Calculated properties

Task: estimate the r2SCAN result for triclinic Zn6AuCu (#2) (remark: metallic, and in good metals electrons carry most of the heat).
Answer: ratio of bulk modulus to shear modulus 2.66, longitudinal wave speed c_L 4.10 km s⁻¹, shear sound velocity 2.05 km s⁻¹, mean acoustic wave velocity 2.30 km s⁻¹, Debye temperature θ_D 281 K and glass limit of κ_lat 0.77 W/m-K

Task: estimate the r2SCAN result for CaNiSi3 (I4mm).
Answer: 400–700 nm absorption cross section per volume of a sphere in water in the small-particle limit 12 μm²/μm³ and 700–1350 nm absorption cross section per volume of a sphere in water in the small-particle limit 5.4 μm²/μm³

Task: estimate the r2SCAN result for triclinic RbH3As4O12 (#1).
Answer: calculated energy band gap 3.87 eV

Task: estimate the r2SCAN result for geikielite (TiMgO3) (uniaxial strain ε = -2.4% along [1-100]).
Answer: lowest q = 0 optical phonon frequency ν_opt (minus sign if imaginary) 226.4 cm-1, average ε_∞ 4.375 and orientationally averaged refractive index in the long-wavelength limit 2.092
When unstrained TiMgO3 (geikielite (hexagonal), R-3) is measured, the refractive index is 2.19 (mean index).

Q: What does PBEsol give for orthorhombic FeWMn6 (#38) (remark: doubtful; without LO-TO splitting)?
A: The highest optical phonon frequency at Γ is 304 cm-1.

Q: What does r2SCAN give for V6AuGa (Pm-3)?
A: The bare Drude plasma energy is 2.07 eV, the lowest plasmon energy is 17.39 eV, the absorptance averaged over the solar spectrum in the opaque limit is 38 %, the visible light transmission (VLT) through a 10 nm film is 16 % and the average interband dielectric loss factor ε″ over the 800–2500 nm band is 49.

Q: What does r2SCAN give for rhombohedral MgCa6Sr (#166)?
A: The V_zz at the Sr nucleus is -2.30 ×10²¹ V/m², the Sr-site field-gradient asymmetry parameter is 0.00, the magnitude of e²qQ/h at the Sr site is 17.0 MHz, the highest Sr NQR frequency is 2.83 MHz, the V_zz at the Ca nucleus is 0.88 ×10²¹ V/m² and the Ca-site field-gradient asymmetry parameter is 0.25.

Task: estimate the r2SCAN result for hexagonal Ti5Sc (#189).
Answer: reflectance at 450 nm 58 %, reflectance at 550 nm 61 %, reflectance at 633 nm 59 % and reflectance at 650 nm 59 %

Q: What does r2SCAN give for monoclinic Pt2Ca5 (#15) (remark: without LO-TO splitting)?
A: The highest optical phonon frequency at Γ is 229 cm-1.

Task: estimate the r2SCAN result for trigonal MnLa6Ge2S14 (#143).
Answer: La 5d orbital occupancy per atom 1.7, La 4f orbital occupancy per atom 0.2, DOS-weighted average of E − E_VBM over occupied La 4f states -1.90 eV, Mn 3d orbital occupancy per atom 5.3, DOS-weighted average of E − E_VBM over occupied Mn 3d states -2.59 eV and Ge 4s orbital occupancy per atom 1.2

Task: estimate the r2SCAN + spin-orbit coupling result for CoIr5Ga4 (P4/mmm).
Answer: spin magnetisation 0.26 T

Q: What does MACE-MPA-0 (machine-learned potential) give for tetragonal GaZr4Si (#97)?
A: The lowest q = 0 optical phonon frequency ν_opt (minus sign if imaginary) is 89.71 cm-1.

Task: estimate the r2SCAN+U result for monoclinic Fe4YGd3O12 (#6).
Answer: E_above_hull 1 meV atom⁻¹ and ρ_calc 7.06 g/cm^3

Task: estimate the r2SCAN+rVV10 result for monoclinic C2H4F2O6Pb2S2 (#15).
Answer: K_0 49 GPa

Task: estimate the r2SCAN result for Ni2ZnSn (Fm-3m).
Answer: calculated energy band gap 0.00 eV

Task: estimate the r2SCAN result for monoclinic Fe8LaCa3As8(111) surface (#12).
Answer: surface energy per unit area 0.73 J/m2

Q: What does r2SCAN give for trigonal Cu2Pt3Pd (#164)?
A: The net spin moment is 0.09 μB/atom.

Task: estimate the r2SCAN result for bcc Nd.
Answer: plasma energy ħω_p 4.92 eV, √⟨v_F²⟩ 4.88 ×10⁵ m/s, bulk resistivity × electron mean free path 10.7 ×10⁻¹⁶ Ω m² and charge-current spin polarization P_j 21 %

Task: estimate the r2SCAN result for monoclinic Al2Ga4As5P (#8).
Answer: average bond length from P to its 4 closest atoms 2.388 Å and average bond length from As to its 4 closest atoms 2.451 Å

Q: What does r2SCAN + spin-orbit coupling give for mobile holes (h⁺) in monoclinic V2Ca3O8 (#12)?
A: The thermopower at 900 K for a doping level of 1e+18 cm⁻³ is 840 μV/K, the thermopower at 900 K for a doping level of 1e+19 cm⁻³ is 642 μV/K, the thermopower at 900 K for a doping level of 1e+20 cm⁻³ is 444 μV/K and the thermopower at 900 K for a doping level of 1e+21 cm⁻³ is 250 μV/K.

Task: estimate the r2SCAN result for KCd2Zn2P3 (R-3m).
Answer: energy separation ΔE to the next valence band 0.00 eV

Task: estimate the r2SCAN result for orthorhombic NbHfP (#62).
Answer: D(E_F) with spin-orbit interaction 0.42 per eV per atom and binding energy per atom relative to free atoms (SOC included) 6.38 eV atom⁻¹

Task: estimate the r2SCAN+rVV10, harmonic result for cubic Bi (#220).
Answer: lowest optical phonon frequency ω_opt(Γ) in r2SCAN (< 0 if imaginary) 8 cm-1, highest q = 0 phonon frequency from the analytic part of the r2SCAN dynamical matrix 77 cm-1, min. cell-doubling phonon freq. (r2SCAN, imaginary as negative) 22 cm-1, phonon ω_min (r2SCAN, negative if imaginary, else 0) 0 cm-1, highest phonon frequency calculated with r2SCAN 87 cm-1 and phonon DOS centroid (r2SCAN) 49 cm-1
In experiments on Bi (A7, R-3m), the highest zone-centre phonon is 2.9 THz, or 96.7 cm⁻¹ (A1g mode, pump-probe coherent phonon).

Task: estimate the HSE06 result for Se on Al's site in chalcopyrite CuAlSe2 (I-42d).
Answer: transition level ε(2-/3-) measured from the VBM 2.06 eV and transition level ε(2-/3-) measured down from the CBM 0.22 eV